Calculations on Nb3Br8 (R-3m, no. 166) with r2SCANh (remark: in its own antiferromagnetic order) yield a magnetic moment of 0.00 μB per formula unit. Calculations on CsRbCdNiF6 (F-43m) with AM05 (remark: not the ground state) yield a magnetic moment of 2.0 μB per formula unit. Calculations on AlErCs2O4 (I-4, no. 82) with PBE0 (remark: 4f moments left out) yield a magnetic moment of 0.00 μB per formula unit. With r2SCAN+rVV10, we obtain for ScAsSe3 (I4/m, no. 87) a magnetic moment of 0.00 μB per formula unit. Calculations on pyrite-type MgO2 with HSE06 yield a magnetic moment of 0.00 μB per formula unit. Calculations on Ga2CoFe5 (P4/mmm, no. 123) with r²SCAN yield a magnetic moment of 14.29 μB per formula unit. Calculations on SrCuC2O6 (P-1, no. 2) with r²SCAN yield a magnetic moment of 1.0 μB per formula unit. With r²SCAN, we obtain for BN (P-6m2) a magnetic moment of 0.00 μB per formula unit. Calculations on Nb3B2 (P4/mbm, no. 127) with PBE yield a magnetic moment of 0.00 μB per formula unit. Calculations on BiCe2ON (I-4m2, no. 119) with r²SCAN yield a magnetic moment of 0.00 μB per formula unit. With r2SCAN+rVV10, we obtain for GaLa2O2Cl (P4/nmm, no. 129) a magnetic moment of 0.00 μB per formula unit. Calculations on HgB2S4 (P-1, no. 2) with r2SCAN+rVV10 yield a magnetic moment of 0.00 μB per formula unit. Calculations on AuPd5V2 (I4/mmm, no. 139) with HSE06 (remark: not the ground state) yield a magnetic moment of 3.87 μB per formula unit. With r2SCAN-L, we obtain for Ni4FeV (Cmmm, no. 65) (remark: doubtful) a magnetic moment of 0.00 μB per formula unit. With r2SCAN+U+rVV10, we obtain for Fe2CoKBr8 (P1, no. 1) a magnetic moment of 6.0 μB per formula unit. With r²SCAN, we obtain for PtPdCo2Ge2 (P21/m, no. 11) a magnetic moment of 1.61 μB per formula unit.